PBEsol predicts that C (Fd-3m) has a unit cell volume of 44.99 Å³ and a number of atoms in the cell of 8.
PBEsol predicts that LiMg2 (P63/mmc) has a unit cell volume of 127.5 Å³ and a number of formula units Z of 2.